DFT results

| Formula | Space group | Method | Largest persistent d-electron local moment in the paramagnet [μB] | Largest instantaneous d-shell moment m_inst [μB] | Ratio of the quasiparticle effective mass to the band mass |
|---|---|---|---|---|---|
| rhombohedral NbSe₂ | R3̄m | PBEsol+DMFT | 0.163 | 1.706 | 1.129 |
| hexagonal CdMoN₂ | P6₃/mmc | PBEsol+DMFT | 0.000 | 1.666 | 1.056 |